Simulation summary

We ran PBE+U on BiMnF6 [Cmme] and found that its volume of the unit cell is 437.1 Å³ and its number of formula units Z is 4. When rhombohedral Br$_{6}$Fr$_{3}$V [R$\bar{3}$c] is calculated with r2SCAN+U+rVV10, the volume of the unit cell (hexagonal axes, 60 atoms) is 2545 Å³ and the volume per atom is 42.42 Å³. When rhombohedral Al$_{2}$Ca [R$\bar{3}$m] is calculated with DFT (PBEsol), the unit cell volume (hexagonal axes) is 211.6 Å³ and the number of atoms in the cell is 9. We ran SCAN+rVV10 on orthorhombic GaS (gallium(II) sulfide) [Pnnm] and found that its volume of the conventional unit cell (Z = 4) is 176.9 Å³.